K2GeSeTe (P21/m, monoclinic) by DFT (LDA) → volume of the conventional unit cell 334.0 Å³, number of atoms in the cell 10
KAgO (Cmc21, orthorhombic) by DFT-PBEsol → volume of the conventional unit cell (Z = 4) 293.6 Å³
BaSi7P10 (P1, triclinic) by hybrid DFT (HSE06) → volume of the conventional unit cell (18 atoms) 368.1 Å³
LuAg2GaO4 (C2/m) by SevenNet-0 (machine-learned potential) → volume of the conventional unit cell (16 atoms) 227.6 Å³
GeB2ZrS3O3 (P1) by hybrid DFT (HSE06) → volume of the conventional unit cell 176.8 Å³, number of atoms in the cell 10
L12 Pt3Ni (Pm-3m) by HISS (remark: doubtful) → volume of the conventional unit cell (4 atoms) 57.12 Å³, volume per atom 14.28 Å³
CsRbNaP (P63mc, hexagonal) by rSCAN → volume of the conventional unit cell 293.5 Å³, number of atoms in the cell 8, volume per atom 36.69 Å³
Sr3MnAsF5 (R-3m, rhombohedral) by r2SCAN+U → volume of the conventional unit cell (hexagonal axes) 1088 Å³, number of formula units Z 6
CdIn10GeTe13Se5 (P1, triclinic) by r2SCAN+rVV10 → volume of the conventional unit cell 1011 Å³, number of formula units Z 1
BaMg2Ge2 (I4/mmm, tetragonal) by BEEF-vdW → volume of the conventional unit cell 254.3 Å³, number of formula units Z 2
K2PtZn (P-3m1, trigonal) by r2SCAN+rVV10 → volume of the conventional unit cell 125.4 Å³, number of atoms in the cell 4
cubic HfO2 by BLYP → volume of the conventional unit cell 135.3 Å³, number of atoms in the cell 12
Sr2YLaIr (P4/mmm, tetragonal) by BLYP → volume of the conventional unit cell 198.7 Å³, number of atoms in the cell 5
D022-TiGa3 by DFT (r2SCAN) → volume of the conventional unit cell (Z = 2) 123.5 Å³
InAl3AsSb3 (R3m, rhombohedral) by SevenNet-0 (machine-learned potential) → volume of the conventional unit cell (hexagonal axes, 24 atoms) 722.3 Å³
Ba(AsF3)(AsF6)2 (P212121, orthorhombic) by DFT (r2SCAN) → volume of the conventional unit cell (76 atoms) 1211 Å³
LiNi3 (P63/mmc) by DFT (r2SCAN) → volume of the conventional unit cell (Z = 2) 84.56 Å³, volume per atom 10.57 Å³
La2SnTe (C2/c, monoclinic) by r2SCAN+rVV10 → volume of the conventional unit cell 1116 Å³, number of atoms in the cell 32, volume per atom 34.89 Å³
CdZnCl4 (C2/m, monoclinic) by r2SCAN+rVV10 → volume of the conventional unit cell 577.7 Å³, number of formula units Z 4
LiSc2Zn4Al (P4/mmm, tetragonal) by DFT-PBEsol → volume of the conventional unit cell 126.4 Å³, number of formula units Z 1, volume per atom 15.80 Å³
Ni3GeS4 (Pmm2, orthorhombic) by DFT (r2SCAN) → volume of the conventional unit cell 132.9 Å³, number of atoms in the cell 8
ScGaAlN3 (I4mm) by MS2 → volume of the conventional unit cell 118.2 Å³, number of formula units Z 2
Zn2(OH)4·3H2O (C2, monoclinic) by r2SCAN+rVV10 → volume of the conventional unit cell 297.2 Å³, number of formula units Z 2
AlGa3P2Sb2 (Pm, monoclinic) by hybrid DFT (HSE06) → volume of the conventional unit cell (8 atoms) 195.3 Å³, volume per atom 24.41 Å³